Calculated properties

| formula | space group | functional | result |
|---|---|---|---|
| TaNi3Pt4 | I4/mmm | r2SCAN | Ta-site Vzz -10.7 ×10²¹ V/m²; Ta-site field-gradient asymmetry parameter 0.05; Ta quadrupolar coupling constant CQ (absolute value) 823 MHz; highest zero-field quadrupole resonance frequency of the Ta nuclei 176 MHz |
| Zr4IrCu3 | R-3m | r2SCAN | shortest Zr–Cu distance 2.73 Å; shortest Zr–Ir distance 2.81 Å |